Simulation summary

- lithium zirconium oxide (No. 65): HSE conventional cell volume 128.1 Å³, number of formula units Z 2
- In4TeSe2S (No. 8): HSE06+D3(BJ) conventional cell volume 461.6 Å³, number of formula units Z 2, volume per atom 28.85 Å³
- Hf2Fe2BeSiH2 (No. 12): GGA-PBEsol conventional cell volume 170.1 Å³, number of formula units Z 2, volume per atom 10.63 Å³
- Rb3Bi2ScO6 (No. 164): r²SCAN conventional cell volume 235.3 Å³, number of formula units Z 1
- rubidium ruthenate(VI) (No. 62): r²SCAN conventional cell volume (28 atoms) 556.1 Å³
- AuScGe2Se4 (No. 139): r²SCAN+rVV10 conventional cell volume 346.9 Å³, number of atoms in the cell 16
- Zr4PdN2 (No. 63): r²SCAN conventional cell volume (28 atoms) 440.2 Å³
- PbSnNCl (R3m): PET-MAD-S 1.6 (machine-learned potential) conventional cell volume (hexagonal axes, Z = 3) 270.7 Å³
- InGaS2 (No. 164): PBEsol+D3 conventional cell volume 184.1 Å³, number of atoms in the cell 8, volume per atom 23.01 Å³
- KCN6O2 (P-1): HSE conventional cell volume (20 atoms) 275.7 Å³, volume per atom 13.79 Å³
- Fe6PtNi2 (No. 164): EAM (force field) conventional cell volume (Z = 1) 105.8 Å³
- BaPt (No. 63): r²SCAN conventional cell volume (8 atoms) 236.7 Å³